Computed values

Compound	Space group	Method	Result
ScCo2NiC	P4/mmm	r2SCAN	convex hull distance ΔE_hull 103 meV atom⁻¹; cohesive energy of the solid 5.35 eV/atom; DOS(EF) 0.33 per eV per atom; band-structure Sommerfeld coefficient γ_band 3.95 mJ/(mol K²); ρ 6.79 g/cc
ScHf2AuN	P4/mmm	r2SCAN	convex hull distance ΔE_hull 54 meV atom⁻¹; cohesive energy of the solid 6.13 eV/atom; DOS(EF) 0.32 per eV per atom; band-structure Sommerfeld coefficient γ_band 3.80 mJ/(mol K²); ρ 12.15 g/cc; SOC-corrected formation energy -1.158 eV/atom
LaNiIr	Imma	r2SCAN	convex hull distance ΔE_hull 5 meV atom⁻¹; cohesive energy of the solid 5.80 eV/atom; DOS(EF) 0.67 per eV per atom; band-structure Sommerfeld coefficient γ_band 4.74 mJ/(mol K²); ρ 12.26 g/cc; SOC-corrected formation energy -0.562 eV/atom
Mn4CuGaC2	P-6m2	r2SCAN	convex hull distance ΔE_hull 58 meV atom⁻¹; cohesive energy of the solid 4.43 eV/atom; DOS(EF) 0.23 per eV per atom; band-structure Sommerfeld coefficient γ_band 4.32 mJ/(mol K²); ρ 7.03 g/cc
MnCuAu4	P4/mmm	r2SCAN	convex hull distance ΔE_hull 29 meV atom⁻¹; cohesive energy of the solid 3.62 eV/atom; DOS(EF) 0.30 per eV per atom; band-structure Sommerfeld coefficient γ_band 4.32 mJ/(mol K²); ρ 15.45 g/cc; SOC-corrected formation energy -0.156 eV/atom
PdCu5	C2/m	r2SCAN	convex hull distance ΔE_hull 6 meV atom⁻¹; cohesive energy of the solid 3.99 eV/atom; DOS(EF) 0.30 per eV per atom; band-structure Sommerfeld coefficient γ_band 4.20 mJ/(mol K²); ρ 9.72 g/cc
CrMnIrGa	F-43m	r2SCAN	convex hull distance ΔE_hull 0.0 meV atom⁻¹; cohesive energy of the solid 4.59 eV/atom; DOS(EF) 0.40 per eV per atom; band-structure Sommerfeld coefficient γ_band 3.76 mJ/(mol K²); ρ 11.1 g/cc; SOC-corrected formation energy -0.415 eV/atom
La5Sc5Si6	Amm2	r2SCAN	convex hull distance ΔE_hull 105 meV atom⁻¹; cohesive energy of the solid 4.88 eV/atom; DOS(EF) 0.65 per eV per atom; band-structure Sommerfeld coefficient γ_band 24.6 mJ/(mol K²); ρ 4.57 g/cc
Ca4Ni4Si3	Cmcm	r2SCAN	convex hull distance ΔE_hull 5 meV atom⁻¹; cohesive energy of the solid 4.26 eV/atom; DOS(EF) 0.39 per eV per atom; band-structure Sommerfeld coefficient γ_band 10.1 mJ/(mol K²); ρ 3.90 g/cc
Y2RuGeSi	C2/m	r2SCAN	convex hull distance ΔE_hull 119 meV atom⁻¹; cohesive energy of the solid 5.47 eV/atom; DOS(EF) 0.49 per eV per atom; band-structure Sommerfeld coefficient γ_band 5.80 mJ/(mol K²); ρ 6.21 g/cc
Sc2Fe5C4	Fmmm	r2SCAN	convex hull distance ΔE_hull 192 meV atom⁻¹; cohesive energy of the solid 5.67 eV/atom; DOS(EF) 0.69 per eV per atom; band-structure Sommerfeld coefficient γ_band 17.8 mJ/(mol K²); ρ 6.16 g/cc
NiPt5Se12	C2/m	r2SCAN+rVV10	convex hull distance ΔE_hull 13 meV atom⁻¹; cohesive energy of the solid 4.19 eV/atom; DOS(EF) 0.11 per eV per atom; band-structure Sommerfeld coefficient γ_band 4.7 mJ/(mol K²); ρ 8.52 g/cc; SOC-corrected formation energy -0.407 eV/atom
Y6BiAs2Te3	C2/m	r2SCAN+rVV10	convex hull distance ΔE_hull 20 meV atom⁻¹; cohesive energy of the solid 5.15 eV/atom; DOS(EF) 0.33 per eV per atom; band-structure Sommerfeld coefficient γ_band 9.2 mJ/(mol K²); ρ 6.33 g/cc; SOC-corrected formation energy -1.622 eV/atom
La4GeAs2Te	P2/m	r2SCAN+rVV10	convex hull distance ΔE_hull 28 meV atom⁻¹; cohesive energy of the solid 5.34 eV/atom; DOS(EF) 0.15 per eV per atom; band-structure Sommerfeld coefficient γ_band 2.88 mJ/(mol K²); ρ 6.11 g/cc; SOC-corrected formation energy -1.643 eV/atom
Sb2As	C2/m	r2SCAN+rVV10	convex hull distance ΔE_hull 80 meV atom⁻¹; cohesive energy of the solid 2.81 eV/atom; DOS(EF) 0.41 per eV per atom; band-structure Sommerfeld coefficient γ_band 2.88 mJ/(mol K²); ρ 6.67 g/cc; SOC-corrected formation energy 0.075 eV/atom
Sr3Zn2Al4	P-6m2	r2SCAN	convex hull distance ΔE_hull 46 meV atom⁻¹; cohesive energy of the solid 2.77 eV/atom; DOS(EF) 0.51 per eV per atom; band-structure Sommerfeld coefficient γ_band 10.80 mJ/(mol K²); ρ 3.51 g/cc